[DFT-r2SCAN] NaTiIO6 (space group P-31c, no. 163): ab-plane effective electron mass = 0.77 mₑ, effective mass of electrons along the crystallographic c axis = 9.9 mₑ
[r²SCAN+rVV10] HgZn3Te4 (space group Pmn21, no. 31): effective mass of electrons along the crystallographic c axis = 0.088 mₑ, effective electron mass in the a direction = 0.10 mₑ, electron mass parallel to the b-axis = 0.11 mₑ
[DFT-r2SCAN] 12R-K2LiAlF6: ab-plane effective electron mass = 0.57 mₑ, effective mass of electrons along the crystallographic c axis = 0.58 mₑ
[DFT-r2SCAN] Ca2YRuO6 (space group Pc, no. 7): effective electron mass in the a direction = 6.4 mₑ, electron mass parallel to the b-axis = 7.6 mₑ, me* (⊥ ab) = 16 mₑ